{"compound": "Fe₉Mg₃NO₁₅", "space_group": "No. 160", "method": "DFT (r2SCAN)", "unit cell volume (hexagonal axes) [Å³]": 889.6, "number of formula units Z": 3}
{"compound": "Al5As4Sb", "space_group": "Imm2", "method": "hybrid DFT (HSE06)", "unit cell volume (20 atoms) [Å³]": 480.9}
{"compound": "IST (In₃SbTe₂)", "space_group": "No. 15", "method": "SevenNet-l3i5 (machine-learned potential)", "unit cell volume (24 atoms) [Å³]": 723.1}
{"compound": "Rh₃Ru₅", "space_group": "No. 38", "method": "BEEF-vdW", "unit cell volume [Å³]": 224.3, "number of atoms in the cell": 16}
{"compound": "Hf₂O", "space_group": "No. 136", "method": "DFT (PBEsol)", "unit cell volume [Å³]": 90.76, "number of formula units Z": 2}
{"compound": "A15 AuTa₃", "method": "DFT (PBEsol)", "unit cell volume [Å³]": 138.7, "number of formula units Z": 2, "volume per atom [Å³]": 17.33}
{"compound": "CuDy₂O₁₄S₂Te₂", "space_group": "No. 2", "method": "r2SCAN+U", "unit cell volume [Å³]": 279.5, "number of atoms in the cell": 21}
{"compound": "AsCd₂Cl", "space_group": "No. 166", "method": "DFT (PBE)", "unit cell volume (hexagonal axes) [Å³]": 296.8, "number of formula units Z": 3, "volume per atom [Å³]": 24.73}
{"compound": "Hf4AsSnN2", "space_group": "P-6m2", "method": "r2SCAN+rVV10", "unit cell volume [Å³]": 126.7, "number of atoms in the cell": 8}
{"compound": "LuP₃YZr", "space_group": "No. 63", "method": "PET-OMat-S (machine-learned potential)", "unit cell volume [Å³]": 494.7, "number of formula units Z": 4}
{"compound": "In2AlGaP2Sb2", "space_group": "Cm", "method": "PET-OMAD-S (machine-learned potential)", "unit cell volume [Å³]": 428.4, "number of formula units Z": 2}
{"compound": "Ag₂Se₄SiZn", "space_group": "No. 82", "method": "MACE-MPA-0 (machine-learned potential)", "unit cell volume [Å³]": 398.8, "number of atoms in the cell": 16}
{"compound": "CoFe₅Mn₂", "space_group": "No. 156", "method": "DFT (r2SCAN)", "remark": "doubtful: a missing or small moment may come from starting with too little spin, or none", "unit cell volume (8 atoms) [Å³]": 80.00}
{"compound": "zinc-blende AlP", "space_group": "F-43m", "method": "GFN1-xTB (tight binding)", "unit cell volume [Å³]": 172.0, "number of atoms in the cell": 8, "volume per atom [Å³]": 21.50}
{"compound": "AgHgLiS₃SnTe", "space_group": "No. 1", "method": "DFT (PBEsol)", "unit cell volume (Z = 1) [Å³]": 200.2}
{"compound": "As₃Rh₆SmZn", "space_group": "No. 187", "method": "DFT (r2SCAN)", "unit cell volume [Å³]": 170.9, "number of formula units Z": 1, "volume per atom [Å³]": 15.54}
{"compound": "Cd3Ga2Si2As2P2S4", "space_group": "Pc", "method": "DFT (r2SCAN)", "unit cell volume (Z = 2) [Å³]": 686.1, "volume per atom [Å³]": 22.87}
{"compound": "chalcopyrite-type CuN₂P", "method": "DFT (r2SCAN)", "unit cell volume (16 atoms) [Å³]": 152.6, "volume per atom [Å³]": 9.540}
{"compound": "antimony telluride (Sb₂Te₃)", "space_group": "No. 62", "method": "PBE+D3(BJ)", "unit cell volume (Z = 4) [Å³]": 633.0}
{"compound": "HfSn4S7Se3", "space_group": "P3m1", "method": "rev-vdW-DF2", "unit cell volume (Z = 1) [Å³]": 356.2}
{"compound": "CaF₆Sn", "space_group": "No. 225", "method": "vdW-DF-C09", "unit cell volume [Å³]": 609.4, "number of formula units Z": 4}
{"compound": "AlGeLiSe₄", "space_group": "No. 82", "method": "HSEsol", "unit cell volume (Z = 2) [Å³]": 345.8}
{"compound": "Al₆Ir₅", "space_group": "No. 71", "method": "MACE-MPA-0 (machine-learned potential)", "unit cell volume [Å³]": 318.7, "number of formula units Z": 2}
{"compound": "AgCdCuSSnTe₃", "space_group": "No. 1", "method": "HSE12s", "unit cell volume (8 atoms) [Å³]": 238.0}
{"compound": "Ag₃AlCa₃", "space_group": "No. 12", "method": "DFT (r2SCAN)", "unit cell volume [Å³]": 709.0, "number of atoms in the cell": 28}
{"compound": "Au₂PbSn₃Sr₃", "space_group": "No. 8", "method": "DFT (r2SCAN)", "remark": "doubtful: this method may have relaxed the cell to another structure than the given one", "unit cell volume [Å³]": 534.6, "number of atoms in the cell": 18}
{"compound": "C₁₉Sc₁₂V₈", "space_group": "No. 166", "method": "DFT-LDA", "unit cell volume (hexagonal axes, Z = 3) [Å³]": 1265}
{"compound": "Mg2STe", "space_group": "I-42d", "method": "PBEsol+D3", "unit cell volume [Å³]": 436.8, "number of formula units Z": 4}
{"compound": "InSb₂Sn", "space_group": "No. 166", "method": "hybrid DFT (HSE06)", "unit cell volume (hexagonal axes, Z = 3) [Å³]": 339.0, "volume per atom [Å³]": 28.25}
{"compound": "EuAg5In", "space_group": "Pnma", "method": "PBE+U", "unit cell volume [Å³]": 611.2, "number of atoms in the cell": 28}
{"compound": "Co₂Zr", "space_group": "No. 227", "method": "DFT (r2SCAN)", "unit cell volume (Z = 8) [Å³]": 320.0, "volume per atom [Å³]": 13.33}
{"compound": "Al₃ErGaMo₂", "space_group": "No. 42", "method": "DFT (r2SCAN)", "unit cell volume [Å³]": 472.1, "number of atoms in the cell": 28, "volume per atom [Å³]": 16.86}